Computed values

[r2SCAN] SiP4 (R-3m): conventional cell volume (hexagonal axes) = 224.1 Å³, number of formula units Z = 3